DFT results

Task: estimate the DFT-r2SCAN result for TiPd5Cu2 (I4/mmm).
Answer: ⟨V_Bader⟩(Ti) 9.5 Å³, ⟨V_Bader⟩(Pd) 16.1 Å³ and ⟨V_Bader⟩(Cu) 11.2 Å³

Task: estimate the r2SCAN+U result for PuTcF7 (P21).
Answer: ⟨V_Bader⟩(Pu) 17.6 Å³, ⟨V_Bader⟩(Tc) 10.5 Å³ and ⟨V_Bader⟩(F) 15.2 Å³

Q: What does DFT-r2SCAN give for Ag4Au3In (Immm, No. 71)?
A: The ⟨V_Bader⟩(Ag) is 16.5 Å³, the ⟨V_Bader⟩(Au) is 20.2 Å³ and the ⟨V_Bader⟩(In) is 16.1 Å³.

Task: estimate the DFT-r2SCAN result for HfTi4Se8 (R-3m, No. 166).
Answer: ⟨V_Bader⟩(Hf) 13.3 Å³, ⟨V_Bader⟩(Ti) 10.2 Å³ and ⟨V_Bader⟩(Se) 28.6 Å³

Q: What does DFT-r2SCAN give for SrAu2In5 (Immm)?
A: The ⟨V_Bader⟩(Sr) is 21.3 Å³, the ⟨V_Bader⟩(Au) is 28.3 Å³ and the ⟨V_Bader⟩(In) is 24.1 Å³.

Q: What does DFT-r2SCAN give for La2RhIrGa (P4/nmm, No. 129)?
A: The ⟨V_Bader⟩(La) is 23.4 Å³, the ⟨V_Bader⟩(Rh) is 19.5 Å³, the ⟨V_Bader⟩(Ir) is 33.6 Å³ and the ⟨V_Bader⟩(Ga) is 21.3 Å³.

Task: estimate the r2SCAN+U result for Ca2Cu3O5 (Immm, No. 71).
Answer: ⟨V_Bader⟩(Ca) 11.2 Å³, ⟨V_Bader⟩(Cu) 10.1 Å³ and ⟨V_Bader⟩(O) 12.0 Å³

Task: estimate the DFT-r2SCAN result for Sr2Ca2P2O (I4/mmm, No. 139).
Answer: ⟨V_Bader⟩(Sr) 20.5 Å³, ⟨V_Bader⟩(Ca) 12.9 Å³, ⟨V_Bader⟩(P) 41.3 Å³ and ⟨V_Bader⟩(O) 15.0 Å³

Q: What does r2SCAN+rVV10 give for Tl2OsBr6 (I4/mmm, No. 139)?
A: The ⟨V_Bader⟩(Tl) is 30.7 Å³, the ⟨V_Bader⟩(Os) is 15.1 Å³ and the ⟨V_Bader⟩(Br) is 31.2 Å³.

Task: estimate the r2SCAN+rVV10 result for C6H8CdI2N4 (C2/c, No. 15).
Answer: ⟨V_Bader⟩(Cd) 17.2 Å³, ⟨V_Bader⟩(C) 11.8 Å³, ⟨V_Bader⟩(N) 13.1 Å³, ⟨V_Bader⟩(H) 5.9 Å³ and ⟨V_Bader⟩(I) 47.2 Å³

Q: What does DFT-r2SCAN give for V15Mn (Cmmm, No. 65)?
A: The ⟨V_Bader⟩(V) is 13.0 Å³ and the ⟨V_Bader⟩(Mn) is 15.8 Å³.

Q: What does DFT-r2SCAN give for Au4ZnBi (P4/mmm)?
A: The ⟨V_Bader⟩(Au) is 20.0 Å³, the ⟨V_Bader⟩(Zn) is 11.1 Å³ and the ⟨V_Bader⟩(Bi) is 23.2 Å³.